Simulation summary

Mo2LuLiO8 in P2, monoclinic was studied in r²SCANh, where its theoretical min. direct gap equals 4.01 eV and its crystallographic density D_x equals 5.85 g/cc. In experiments on Mo2LuLiO8 (scheelite-type, I41/a), the band gap is 3.58 eV.

Within DFT (r2SCAN), TiYS3 in Cmcm, orthorhombic is found to have a crystallographic density D_x of 3.99 g/cc, a formation energy with respect to competing phases of 44 meV per atom and an atomisation energy per atom of 5.51 eV/atom.

Within GLLB-SC, SnGeSeTe in Pmn2_1, orthorhombic (remark: doubtful) is found to have an electron effective mass of 0.24 m_e.

ScYLi4Si3 in Pm, monoclinic was studied in DFT (PBE), where its magnetization M equals 0.00 μB/atom.

Ba in 30 nm of Al6Ga16In14N36 was studied in HSE06 with charge correction, with the valence edge from PBE+U shifted to HSE06, where its energy of the defect level above the VB edge equals 1.141 eV.

Ru3CaC in Pm-3m, cubic was studied in DFT (r2SCAN), where its crystallographic density D_x equals 8.38 g/cc, its atomisation energy per atom equals 5.56 eV/atom and its total DOS at the Fermi energy equals 0.98 per eV per atom.

Within an optimally tuned hybrid with spin-orbit coupling, wurtzite ZnO in P63mc is found to have a theoretical energy gap of 3.22 eV. Measurements on ZnO (P63mc) find a band gap of 3.3 eV (hexagonal).

The point defect Fe_Al in CsCl-type AlIr (1/16 substitution) was studied in DFT (PBEsol), where its lattice constant a equals 2.989 Å, its avg. dopant–NN distance (8 neighbors) equals 2.597 Å and its relative change in volume per atom equals -0.103 %.

BaSb2O6 in P-31m, trigonal was studied in r²SCAN+rVV10, where its crystallographic density D_x equals 5.63 g/cc, its formation energy with respect to competing phases equals -132 meV per atom and its atomisation energy per atom equals 4.90 eV/atom.

Within HSE06 with spin-orbit coupling, LuAgOSe in Ibca is found to have a theoretical energy gap of 2.43 eV.

CaCN2 in R-3m, rhombohedral was studied in DFT (PBEsol), where its lowest q = 0 optical phonon frequency ν_opt (minus sign if imaginary) equals 249.3 cm-1, its average lattice thermal conductivity at room temperature equals 15.22 W m⁻¹ K⁻¹, its κ_L (⊥ c, 300 K) equals 15.26 W m⁻¹ K⁻¹, its c-axis lattice thermal conductivity at room temperature equals 15.16 W m⁻¹ K⁻¹ and its mean phonon thermal conductivity κ_ph at room temperature, excluding phonon-isotope scattering equals 15.42 W m⁻¹ K⁻¹.

Within DFT (PBEsol), AlInPd2 in Fm-3m, cubic is found to have a magnetization M of 0.00 μB/atom.